Computed values

NbO6SnTa in Cm by r2SCAN meta-GGA => cell volume 267.5 Å³, number of formula units Z 2
Cd3HgTe6Zn2 in P3m1 by DFT-LDA => cell volume 377.4 Å³, number of formula units Z 1
GdAlO3 perovskite in Pnma by BEEF-vdW => cell volume 214.8 Å³, number of atoms in the cell 20
Cs2HgSnS4 in C2 by PET-OMat-S (machine-learned potential) => cell volume 546.9 Å³, number of formula units Z 2, volume per atom 34.18 Å³
zinc-blende GaAs in F-43m by DFT (PBE) => cell volume (Z = 4) 191.9 Å³
Cs3RbCl4 in Pm-3m by CHGNet 0.3.0 (machine-learned potential) => cell volume (8 atoms) 343.0 Å³
ZrTa3Si2 in Pmc21 by DFT (PBE) => cell volume (12 atoms) 203.3 Å³
gamma-CuI in F-43m by r²SCAN+D3 => cell volume (8 atoms) 213.8 Å³
CoGeLa2Sb in P4/nmm by r2SCAN meta-GGA => cell volume 275.5 Å³, number of formula units Z 2
CrTl in Fd-3m by r2SCAN meta-GGA => cell volume (16 atoms) 347.2 Å³
Fe3Pt4Ru in I4/mmm by DFT (PBEsol) (remark: not the ground state) => cell volume (16 atoms) 218.7 Å³
Ba2WCuO6 in I4/mmm by DFT (PBEsol) => cell volume (20 atoms) 264.8 Å³, volume per atom 13.24 Å³
BaGa2Se4 in Cccm by PET-OMat-S (machine-learned potential) => cell volume (28 atoms) 852.5 Å³
Bi2SiO4 in Ccce by r²SCAN+rVV10 => cell volume (28 atoms) 441.6 Å³, volume per atom 15.77 Å³
MgVO3 in P-1 by r2SCAN meta-GGA => cell volume (10 atoms) 99.70 Å³
NbO8TiV2 in Cmmm by PET-OMat-S (machine-learned potential) => cell volume (Z = 2) 265.7 Å³